Calculated properties

compound; symmetry; method; remark; result
monoclinic NdBiO4; C2/c; r2SCAN; -; unit cell volume (Z = 4) 342.0 Å³
monoclinic Ti3VO8; Cm; PBE; -; unit cell volume (Z = 2) 291.1 Å³
cubic sodium wolframate; -; HSE06; -; "unit cell volume 768.9 Å³; number of formula units Z 8; volume per atom 13.73 Å³"
monoclinic YInGaAlN4; Pm; PBEsol; -; "unit cell volume 107.4 Å³; number of formula units Z 1"
ZrRu2P2; I4/mmm; PBE; -; "unit cell volume (10 atoms) 148.2 Å³; volume per atom 14.82 Å³"
rhombohedral Co4Ag; R-3m; r2SCAN; -; unit cell volume (hexagonal axes, 15 atoms) 183.0 Å³
tetragonal SrFeCO2; P4/mmm; SevenNet-0 (machine-learned potential); -; "unit cell volume 59.05 Å³; number of formula units Z 1"
Pd5Au7; C2/m; r2SCAN; -; unit cell volume (Z = 2) 393.1 Å³
Pb2PdO3; Immm; PBE; -; "unit cell volume 193.1 Å³; number of formula units Z 2"
trigonal KAu3O2; P-3m1; MACE-MPA-0 (machine-learned potential); doubtful: it relaxed to a cell whose proportions differ from the given one's by over 8%; "unit cell volume 155.4 Å³; number of formula units Z 1"
cubic stannic sulfide; Fd-3m; PET-OMat-S+D3(BJ) (machine-learned potential); -; unit cell volume (Z = 16) 1104 Å³
SrVP2O8; C2/m; r2SCAN; -; "unit cell volume 303.9 Å³; number of formula units Z 2; volume per atom 12.66 Å³"
Pt5Al3; Cmmm; PBEsol; -; "unit cell volume 230.5 Å³; number of atoms in the cell 16; volume per atom 14.41 Å³"
monoclinic bismuth manganese trioxide; C2/c; RPBE; -; unit cell volume (40 atoms) 521.2 Å³
monoclinic Na2In2S3Te; C2; PET-OMat-S (machine-learned potential); -; "unit cell volume 480.4 Å³; number of formula units Z 2"
tetragonal Nb5Se4; I4/m; r2SCAN; -; unit cell volume (Z = 2) 340.4 Å³